Compound; Space group; Functional; Result; measured
BaMgP2Se6; P312; PBE+D3; density 4.04 g/cm^3; -
BrSr; Fm-3m; DFT-PBE; "density 4.14 g/cm^3; energy relative to competing phases 282 meV atom⁻¹; atomization energy per atom 2.83 eV per atom; DOS(E_F) 0.76 per eV per atom"; -
AlFe2MoO6; P1; r²SCAN+U; "density 5.32 g/cm^3; energy relative to competing phases 67 meV atom⁻¹"; -
beta-Cl6Li2Zr; -; DFT-r2SCAN; "density 2.46 g/cm^3; atomization energy per atom 3.96 eV per atom"; Cl6Li2Zr (phase not stated): density 2.5 g/cm³ (298 K)
Nb3S6Sn; P6_322; DFT-PBE; "density 4.54 g/cm^3; energy relative to competing phases -54 meV atom⁻¹; atomization energy per atom 5.32 eV per atom; DOS(E_F) 0.31 per eV per atom"; Nb3S6Sn (hexagonal, Sn-intercalated NbS2): density 4.707 g/cm³ (calculated from X-ray cell)
BiMnNi; P4/nmm; r²SCAN+rVV10; "density 9.86 g/cm^3; energy relative to competing phases 150 meV atom⁻¹; atomization energy per atom 3.68 eV per atom; DOS(E_F) 0.47 per eV per atom"; -
Li2AuAl; F-43m; DFT-r2SCAN; "density 6.73 g/cm^3; energy relative to competing phases -42 meV atom⁻¹; atomization energy per atom 3.07 eV per atom; DOS(E_F) 0.29 per eV per atom"; -
Fe2OS2Sr; Pmmn; DFT-r2SCAN; "density 4.13 g/cm^3; energy relative to competing phases -7 meV atom⁻¹; atomization energy per atom 4.80 eV per atom"; -
Rb2PtC2; P-3m1; r²SCAN+rVV10; "density 5.05 g/cm^3; energy relative to competing phases -34 meV atom⁻¹; atomization energy per atom 4.77 eV per atom"; -
Cl5NRb2V; I4/mmm; r²SCAN+rVV10; "density 2.86 g/cm^3; energy relative to competing phases 37 meV atom⁻¹; atomization energy per atom 3.80 eV per atom"; -
FeLiS2; P1; DFT-r2SCAN; "density 2.65 g/cm^3; energy relative to competing phases 34 meV atom⁻¹; atomization energy per atom 3.95 eV per atom"; -
Nb2Os3Ti; P4/mmm; DFT-r2SCAN; "density 14.34 g/cm^3; energy relative to competing phases 42 meV atom⁻¹; atomization energy per atom 7.38 eV per atom; DOS(E_F) 0.80 per eV per atom"; -
Hg3B4O8; P-1; r²SCAN+rVV10; "density 6.72 g/cm^3; energy relative to competing phases 31 meV atom⁻¹; atomization energy per atom 5.18 eV per atom"; -
Mg2Pb; Pnma; DFT-r2SCAN; "density 5.73 g/cm^3; energy relative to competing phases 65 meV atom⁻¹; atomization energy per atom 2.19 eV per atom; DOS(E_F) 0.24 per eV per atom"; Mg2Pb (antifluorite, Fm-3m): density 5.1 g/cm³
ordered Cd0.5Hg0.5S; P-4m2; DFT-PBEsol; "density 6.224 g/cm^3; average distance from each atom to its closest neighbor 2.532 Å; average distance from Hg to its 4 nearest neighbors 2.548 Å; average distance from Cd to its 4 nearest neighbors 2.527 Å"; -
TiFe6Al6; P6/mmm; DFT-r2SCAN; "density 5.16 g/cm^3; energy relative to competing phases 16 meV atom⁻¹; atomization energy per atom 4.45 eV per atom; DOS(E_F) 0.43 per eV per atom"; -
F4Li2Mg; Fd-3m; DFT-r2SCAN; "density 2.71 g/cm^3; energy relative to competing phases 80 meV atom⁻¹; atomization energy per atom 4.57 eV per atom"; -
BiIO2Zn; P4mm; r²SCAN+D4; "density 7.05 g/cm^3; energy relative to competing phases 68 meV atom⁻¹"; -
Mg2ZrTiO6; R3; DFT-r2SCAN; "density 4.33 g/cm^3; energy relative to competing phases 39 meV atom⁻¹; atomization energy per atom 6.38 eV per atom"; -
half-Heusler AlLiSi; -; DFT-r2SCAN; "density 1.97 g/cm^3; energy relative to competing phases 152 meV atom⁻¹; atomization energy per atom 3.38 eV per atom"; -
AsNaRh; I4/mmm; DFT-r2SCAN; "density 5.93 g/cm^3; energy relative to competing phases 63 meV atom⁻¹; atomization energy per atom 3.66 eV per atom; DOS(E_F) 0.36 per eV per atom"; -
Rh4Sn2TiZr; P4/mmm; DFT-r2SCAN; "density 10.09 g/cm^3; atomization energy per atom 5.64 eV per atom; DOS(E_F) 0.51 per eV per atom"; -
CrLaOS2; Pnma; r²SCAN+rVV10; "density 5.15 g/cm^3; energy relative to competing phases -19 meV atom⁻¹; atomization energy per atom 5.72 eV per atom"; -
Cs2AgSbF6; Fm-3m; DFT-r2SCAN; "density 5.09 g/cm^3; energy relative to competing phases 118 meV atom⁻¹; atomization energy per atom 3.63 eV per atom"; -